Simulation summary

monoclinic K2Li2PaSe4 [C2/m, no. 12]; r2SCAN+rVV10; energy above hull: 3 meV/atom; cohesive energy: 4.11 eV/atom; density: 4.50 g/cm³; formation energy with spin-orbit coupling: -1.576 eV/atom
monoclinic Na2PaMoO6 [C2/m, no. 12]; DFT (r2SCAN); energy above hull: 116 meV/atom; cohesive energy: 5.79 eV/atom; density: 5.96 g/cm³; formation energy with spin-orbit coupling: -2.685 eV/atom
TlBiSnBr6 [P42nm]; r2SCAN+rVV10; energy above hull: 73 meV/atom; cohesive energy: 2.71 eV/atom; density: 4.95 g/cm³; formation energy with spin-orbit coupling: -0.734 eV/atom
rhombohedral Y6PuO12 [R-3, no. 148]; r2SCAN+U; energy above hull: 0.0 meV/atom; density: 6.06 g/cm³
monoclinic TaVFe2Sb2 [Pm, no. 6]; DFT (r2SCAN); energy above hull: 48 meV/atom; cohesive energy: 4.65 eV/atom; density: 9.70 g/cm³; formation energy with spin-orbit coupling: -0.139 eV/atom
MgMnTi(PO4)3 [Cc]; r2SCAN+U; energy above hull: 24 meV/atom; density: 3.17 g/cm³
Ag5(AsO4)Se [P4/nmm]; DFT (r2SCAN); energy above hull: 0.0 meV/atom; cohesive energy: 3.45 eV/atom; density: 7.00 g/cm³
Ge2SeS3 [Cm]; r2SCAN+rVV10; energy above hull: 42 meV/atom; cohesive energy: 3.68 eV/atom; density: 3.32 g/cm³